Simulation summary

| formula | symmetry | functional | remark | result |
|---|---|---|---|---|
| Sr2Mn4Si3Ge | Amm2 | HSE06 | another spin order may be lower | total spin moment per formula unit 14.05 μB |
| CaLa3 | Pm-3m | r2SCAN+rVV10 | - | net moment 0.00 μB/formula unit |
| CdFe16Ge7O32 | Cm | r2SCAN+U | - | total magnetic moment 0.00 μB per formula unit |
| Ni7O8 | Fm-3m | PBE+U | - | magnetic moment 0.00 μB/formula unit |
| LiAg3Ru2O6 | C2/m | r2SCAN+rVV10 | other calculations of this phase find no net moment | total magnetic moment per formula unit 4.00 μB |
| Ru2MoAl7Co | Cm | vdW-DF-C09 | another spin order may be lower | magnetic moment 1.46 μB per formula unit |
| SnReS3Se | P3m1 | PBE | another spin order may be lower | magnetic moment 0.86 μB per formula unit |
| Li2Y3CuGe3 | Amm2 | PBEsol | - | total magnetic moment 0.00 μB/formula unit |
| Ta7Nb8IrC16 | P-1 | r²SCAN | - | M_tot per f.u. 0.00 Bohr magnetons |
| Sc5S2 | C2/c | r2SCAN+rVV10 | - | total magnetic moment 0.00 μB per formula unit |
| NbRhSn | F-43m | r2SCAN+rVV10 | - | net magnetic moment 0.00 μB per formula unit |
| NiCrO2 | C2/m | r²SCAN | - | magnetic moment per formula unit 0.00 μB |